Calculated properties

zincite (ZnO), As incorporated on the O sublattice | DD-RSH-CAM (remark: further charges may be stable) | emission bandwidth at room temperature for hole capture by a center of charge -1: 0.51 eV
Ca3Pt2P4 [C2/m, #12] | DFT (r2SCAN) | CIELAB lightness L*: 66 | CIELAB a*: -2 | b*: -4 | metric chroma C*_ab: 5
polar orthorhombic ZrO2, holes | r2SCAN + spin-orbit coupling | thermoelectric power (TEP) at 600 K with doping of 1e+18 per cubic centimetre: 756 μV/K | thermoelectric power (TEP) at 600 K with doping of 1e+19 per cubic centimetre: 558 μV/K | thermoelectric power (TEP) at 600 K with doping of 1e+20 per cubic centimetre: 363 μV/K | thermoelectric power (TEP) at 600 K with doping of 1e+21 per cubic centimetre: 191 μV/K
Sb27Ga17Te50Se6 glass | r2SCAN+rVV10 (remark: a learned potential made the glass) | Born effective charge averaged over Ga atoms: 2.46 e | Born effective charge averaged over Sb atoms: 2.38 e | Born effective charge averaged over Se atoms: -2.41 e | Born effective charge averaged over Te atoms: -1.86 e
Ba2GaO3F [P4/nmm, #129] | DFT (r2SCAN) | G: 44.1 GPa | tensile modulus: 115 GPa | Poisson's ratio: 0.30 | density: 6.23 g cm⁻³ | inverse volume compressibility: 93.4 GPa | Ranganathan–Ostoja-Starzewski anisotropy index: 0.93
amorphous Sb32Se68 | r2SCAN+rVV10 (remark: a learned potential made the glass) | CN_avg: 2.46 | average bond length: 2.606 Å | energy of formation ΔE_f: -0.122 eV atom⁻¹
NiBi [Cmcm, #63] | DFT (r2SCAN) (remark: metallic, and in good metals electrons carry most of the heat) | K/G: 3.07 | longitudinal sound velocity v_L: 3.42 km/s | transverse elastic wave velocity v_t: 1.63 km/s | mean sound velocity v_m: 1.83 km/s | characteristic Debye temperature Θ: 205 K | κ_ph,min: 0.53 W/(m K)
NaBeAs [P63/mmc, #194], (10-10) biaxial strain, ε = +1% | DFT-PBEsol (remark: doubtful) | total (electronic + ionic) dielectric constant: 12.5
Mg3Ni [Pnma] | DFT (r2SCAN) | imaginary dielectric function ε_2 (interband only) at 0.5 eV: 105 | imaginary dielectric function ε_2 (interband only) at 0.75 eV: 67 | imaginary dielectric function ε_2 (interband only) at 1 eV: 44 | imaginary dielectric function ε_2 (interband only) at 1.25 eV: 32 | imaginary dielectric function ε_2 (interband only) at 1.5 eV: 26 | imaginary dielectric function ε_2 (interband only) at 2 eV: 21
Ba2LuCu3O7 [Pmmm, #47] | DFT (r2SCAN) | Drude plasma frequency: 2.20 eV | rms electron group velocity at E_F: 3.54 ×10⁵ m/s | resistivity–mean free path product (ρλ): 38.3 ×10⁻¹⁶ Ω m² | ω_p,min: 0.63 eV | maximum plasma energy ħω_p: 3.27 eV | product of resistivity and electron mean free path along the most favourable axis: 18.5 ×10⁻¹⁶ Ω m²
LaY7O12 [C2/c, #15] | DFT (r2SCAN) | mean on-site force constant Φ_ii of La: 223 N/m | mean on-site force constant Φ_ii of Y: 243 N/m | mean on-site force constant Φ_ii of O: 156 N/m
MgTa3N4 [P-3m1], (01-12) surface | DFT (r2SCAN) | surface energy: 1.78 J/m2
rocksalt ScS [Fm-3m, #225], uniaxially strained by -2.25% along [001], zero transverse strain | rev-vdW-DF2 | lowest optical phonon frequency at Γ (imaginary shown as negative): 316.6 cm-1
tin disulfide (0001)/hafnium silicate (101) junction | r2SCAN+rVV10 | work of separation W_sep: 0.512 J/m2 | smallest cross-interface atomic separation: 2.76 Å | interfacial dipole: -0.358 eV
TiV3(PO4)6 [R3, #146] | r2SCAN+U | opposite-spin valence band edge below the VBM: 1.04 eV | fully spin-polarised energy range at the bottom of the conduction band: 0.08 eV
TaSnS3Te [P3m1, #156] | r2SCAN+D3(BJ) | formation energy from the elements: -0.63 eV atom⁻¹
ScNb2C3 [Pnma] | DFT (r2SCAN) (remark: metallic, and in good metals electrons carry most of the heat) | K/G: 1.32 | longitudinal sound velocity v_L: 9.12 km/s | transverse elastic wave velocity v_t: 5.60 km/s | mean sound velocity v_m: 6.18 km/s | characteristic Debye temperature Θ: 815 K | κ_ph,min: 2.2 W/(m K)
Pd4Au [Immm] | DFT (r2SCAN) | ρλ figure of merit along the worst transport axis: 10.1 ×10⁻¹⁶ Ω m² | spin polarization of the current: 20 %
Ca2Zn3GaAl4 [P-4m2, #115] | DFT (r2SCAN) | elastic modulus c11: 118 GPa | elastic modulus c12: 24.2 GPa | elastic modulus c13: 49.9 GPa | elastic modulus c33: 111 GPa | elastic modulus c44: 41.1 GPa | elastic modulus c66: 41.5 GPa
ordered In0.25Ga0.75As0.75P0.25 [Pm, #6] | PET-OMat-S (machine-learned potential) | cell volume per atom: 24.5 Å3/atom
ordered In0.75Al0.25P [I-42m, #121], light: 638, lifetime: 1, gap: HSE06, bands: semilocal, shift: -0.08 | AMSET (on r2SCAN's bands) (remark: with an input set by hand) | electron mobility μ_n in the solar cell: 1366.4 cm²/Vs | μ_h in the photovoltaic cell: 111.3 cm²/Vs
ZnGaAsS [R3m] | hybrid DFT (HSE06) | computed smallest valence-to-conduction band separation at the same k-point: 1.93 eV | computed energy gap including spin-orbit interaction: 1.81 eV
Cd5GeBr12 [C2/m, #12] | r2SCAN+rVV10 | E_above_hull: 5 meV atom⁻¹ | E_coh per atom: 2.55 eV atom⁻¹ | density: 5.10 g cm⁻³
YbIn2S4 [Cccm, #66] | DFT (r2SCAN) | E_above_hull: 66 meV atom⁻¹ | E_coh per atom: 3.85 eV atom⁻¹ | density: 5.28 g cm⁻³ | heat of formation with spin-orbit effects included: -1.176 eV atom⁻¹ [experiment: YbIn2S4 (hexagonal): density = 5.46 g/cm³ (single crystal, X-ray density)]